Ba₅Rh₂Pd₂Ge₄H₅F in I4̄m2 | DFT-r2SCAN | D_calc: 5.91 g/cm^3 | E_compound − E_competing phases: 46 meV/atom | energy of cohesion: 3.98 eV/atom | total DOS at the Fermi energy: 0.35 per eV per atom
Mn2CoPd3 in Cmmm | DFT-PBEsol | D_calc: 9.921 g/cm^3 | mean nearest-neighbor separation: 2.627 Å | unit cell dimension a: 3.844 Å | cell parameter along the b axis: 11.59 Å | unit-cell parameter c: 3.668 Å | average Pd-site bond length (12 nearest neighbors): 2.682 Å
LuMn₂ in Cmcm | DFT-r2SCAN | D_calc: 8.63 g/cm^3 | E_compound − E_competing phases: 15 meV/atom | energy of cohesion: 3.70 eV/atom | total DOS at the Fermi energy: 0.72 per eV per atom
BeAs₂ in I4₁22 | r2SCAN+rVV10 | D_calc: 4.91 g/cm^3 | E_compound − E_competing phases: 244 meV/atom | energy of cohesion: 3.33 eV/atom
non-crystalline Zr₀.₇₂Al₀.₂₈O₁.₈₆ | r2SCAN+rVV10 (remark: a learned potential made the glass) | material density: 4.970 g/cm^3 | tensile modulus: 134.678 GPa | average cation CN: 5.944 | bond length (mean): 2.061 Å | formation energy per atom: -3.536 eV/atom
Ba2LaSbO6 in Fm-3m | DFT-PBEsol | D_calc: 6.533 g/cm^3 | mean nearest-neighbor separation: 2.240 Å | unit cell dimension a: 8.626 Å | average La-site bond length (6 nearest neighbors): 2.317 Å
Na₂Ni(NH₃)₂(NH₂)₄ in I4/m | r2SCAN+rVV10 | D_calc: 1.70 g/cm^3
LaIn₄ in Cmmm | DFT-r2SCAN | D_calc: 7.37 g/cm^3 | E_compound − E_competing phases: 23 meV/atom | energy of cohesion: 3.17 eV/atom | total DOS at the Fermi energy: 0.41 per eV per atom
La₂Ti₄O₁₁ in P31c | DFT-r2SCAN | D_calc: 5.58 g/cm^3 | E_compound − E_competing phases: 86 meV/atom | energy of cohesion: 6.85 eV/atom
AlSb3 in P3m1 | r2SCAN+rVV10 | D_calc: 5.35 g/cm^3 | E_compound − E_competing phases: 111 meV/atom | energy of cohesion: 3.04 eV/atom
ZnHf₂O₅ in Cc | DFT-r2SCAN | D_calc: 8.32 g/cm^3 | E_compound − E_competing phases: 80 meV/atom | energy of cohesion: 6.73 eV/atom
Sc₂SiSe₅ in P1̄ | r2SCAN+rVV10 | D_calc: 4.43 g/cm^3 | E_compound − E_competing phases: 84 meV/atom | energy of cohesion: 4.68 eV/atom
Ti4VC5 in R-3m | DFT-r2SCAN | D_calc: 5.09 g/cm^3 | E_compound − E_competing phases: 10 meV/atom | energy of cohesion: 7.04 eV/atom | total DOS at the Fermi energy: 0.27 per eV per atom
Mg₅Pd in P6̄2m | DFT-r2SCAN | D_calc: 3.25 g/cm^3 | E_compound − E_competing phases: 61 meV/atom | energy of cohesion: 2.34 eV/atom | total DOS at the Fermi energy: 0.36 per eV per atom
NaLi₂AgI₄ in Ama2 | DFT-HSE06 | D_calc: 3.719 g/cm^3 | mean nearest-neighbor separation: 2.822 Å | unit cell dimension a: 9.462 Å | cell parameter along the b axis: 9.422 Å | unit-cell parameter c: 13.07 Å
PdIn₂GeTe₅ in P3m1 | r2SCAN+rVV10 | D_calc: 7.13 g/cm^3 | E_compound − E_competing phases: 98 meV/atom | energy of cohesion: 3.19 eV/atom | total DOS at the Fermi energy: 0.53 per eV per atom
HfGeBr₄Cl₂ in Cm | DFT-r2SCAN | D_calc: 3.65 g/cm^3 | E_compound − E_competing phases: 43 meV/atom | energy of cohesion: 3.62 eV/atom
Y₃Zn₁₁ in Immm | DFT-r2SCAN | D_calc: 6.71 g/cm^3 | E_compound − E_competing phases: -1 meV/atom | energy of cohesion: 2.42 eV/atom | total DOS at the Fermi energy: 0.41 per eV per atom
Cu2AuAsS4 in I-42m | r2SCAN+rVV10 | D_calc: 5.75 g/cm^3 | E_compound − E_competing phases: 100 meV/atom | energy of cohesion: 3.58 eV/atom
non-crystalline Ge₀.₀₅Sb₀.₃₃Te₀.₆₂ | r2SCAN+rVV10 (remark: a learned potential made the glass) | material density: 5.796 g/cm^3 | tensile modulus: 21.688 GPa | ⟨CN⟩: 2.620 | bond length (mean): 2.870 Å | formation energy per atom: 0.008 eV/atom
non-crystalline Si₀.₀₈Te₀.₁₄Se₀.₇₈ | r2SCAN+rVV10 (remark: a learned potential made the glass) | material density: 4.246 g/cm^3 | tensile modulus: 12.450 GPa | ⟨CN⟩: 2.183 | bond length (mean): 2.401 Å | formation energy per atom: -0.019 eV/atom
Mg₃FeInN₄ in Pbcn | DFT-r2SCAN | D_calc: 4.30 g/cm^3 | E_compound − E_competing phases: 51 meV/atom | energy of cohesion: 4.01 eV/atom
amorphous Zn75Hf25 oxide | r2SCAN+rVV10 (remark: a learned potential made the glass) | material density: 6.882 g/cm^3 | tensile modulus: 105.441 GPa | average cation CN: 4.697 | bond length (mean): 2.024 Å | formation energy per atom: -2.251 eV/atom
Ti5NiRh4 in P4/mmm | DFT-r2SCAN (remark: elastically unstable) | D_calc: 8.13 g/cm^3
Ca₂PdZrO₆ in P2₁/c | DFT-r2SCAN | D_calc: 5.10 g/cm^3 | E_compound − E_competing phases: 27 meV/atom | energy of cohesion: 5.72 eV/atom
half-Heusler ScPtBi | DFT-r2SCAN | D_calc: 10.92 g/cm^3 | E_compound − E_competing phases: -164 meV/atom | energy of cohesion: 5.04 eV/atom | total DOS at the Fermi energy: 0.01 per eV per atom
NbCo₅ in F4̄3m | DFT-r2SCAN | D_calc: 8.94 g/cm^3 | energy of cohesion: 5.01 eV/atom | total DOS at the Fermi energy: 0.93 per eV per atom
SrHf₂O₅ in P1 | DFT-r2SCAN | D_calc: 7.91 g/cm^3 | E_compound − E_competing phases: 35 meV/atom | energy of cohesion: 7.26 eV/atom
AgTiNbO₅ in C2/m | DFT-r2SCAN | D_calc: 5.02 g/cm^3 | E_compound − E_competing phases: 34 meV/atom | energy of cohesion: 6.05 eV/atom
HoCu2Ge2 in I4/mmm | DFT-r2SCAN | D_calc: 8.82 g/cm^3 | E_compound − E_competing phases: -32 meV/atom | total DOS at the Fermi energy: 0.21 per eV per atom
HfSnO₄ in P2₁/m | DFT-PBEsol | D_calc: 4.916 g/cm^3 | mean nearest-neighbor separation: 1.973 Å | unit cell dimension a: 6.457 Å | cell parameter along the b axis: 4.000 Å | unit-cell parameter c: 9.448 Å | β (conventional cell): 90.01 deg
Zr₂Fe₇ in C2/m | DFT-r2SCAN | D_calc: 7.55 g/cm^3